Formula, Symmetry, Method, Result
Sc2Ti3Si4, Pnma, LDA, volume of the unit cell 563.0 Å³; number of formula units Z 4
Mg2C3, Pnnm, PET-OMat-S (machine-learned potential), volume of the unit cell (10 atoms) 128.6 Å³
Ag2Te, I4/mmm, r2SCAN+rVV10, volume of the unit cell (Z = 2) 146.8 Å³; volume per atom 24.47 Å³
Au (gold), P-3m1, r2SCAN+rVV10, volume of the unit cell 391.0 Å³; number of atoms in the cell 21